DFT results

When CaFe4O6 [Cmcm] is calculated with r²SCAN+rVV10, the K_0 is 184 GPa. When Cs3WO3F3 [R3] is calculated with r2SCAN (remark: doubtful), the conduction-band effective mass is 3.32 m0. When Fm-3m LaP(100) on Pm-3m SrTiO3(100) is calculated with r²SCAN+rVV10, the work of separation is 0.984 J/m², the minimum atom–atom distance between film and substrate is 2.42 Å and the interface dipole Δ is -0.0545 eV. When Ge3Te2Se [P-3m1] is calculated with r²SCAN+rVV10, the ratio of bulk to shear moduli (K/G) is 1.21, the speed of sound (longitudinal) is 4.46 km s⁻¹, the sound velocity v_T (shear mode) is 2.80 km s⁻¹, the average acoustic velocity is 3.08 km s⁻¹, the Debye temperature is 315 K and the amorphous limit of the lattice thermal conductivity is 0.66 W/(m K). We ran r²SCAN+rVV10 with HSE06 band edges on an Al vacancy (V_Al) in K3AlP2 [P-1] (Wyckoff position 2i (0.35, 0.22, 0.57), at the chemical potential limit that most favours the defect) (remark: further charges may be stable) and found that its formation energy (E_F = E_g/2) is 1.26 eV. We ran r²SCAN with HSE06 band edges on an Al-on-Cu antisite defect (Al_Cu) in CuAu-ordered CuAlS2 (in the growth environment that most promotes this defect) (remark: further charges may be stable) and found that its formation energy in the +2 charge state with the Fermi level at the valence band maximum is -0.70 eV, its formation energy in the +1 charge state with the Fermi level at the valence band maximum is 1.27 eV and its formation energy in the 0 charge state with the Fermi level at the valence band maximum is 2.92 eV. When HfZrAg [P4/nmm] is calculated with r²SCAN+rVV10+SOC, the calculated electronic band gap is 0.00 eV. When amorphous Fe60P25Ni15 is calculated with r2SCAN (remark: a learned potential made the glass; this method failed its lab check), the lattice thermal conductivity κ_L at 300 K is 0.82 W/(m K).